Simulation summary

compound; space group; system; functional; result
Bi2ScGaO6; P21/c; -; HSE; "calculated min. direct gap 4.06 eV; calculated electronic band gap Eg with SOC included 3.31 eV; calculated direct band gap with SOC 3.45 eV"
2H-tungsten diselenide; -; oxygen-for-selenium substitution adjacent to an oxygen-for-selenium substitution; HSE; "pairing energy for Fermi level at the valence band maximum (positive means attraction) 0.33 eV; pairing energy for Fermi level in the middle of the gap (positive means attraction) 0.33 eV; pairing energy for Fermi level at the conduction band minimum (positive means attraction) 0.33 eV; pairing energy for neutral pair from neutral constituents (positive means attraction) 0.33 eV"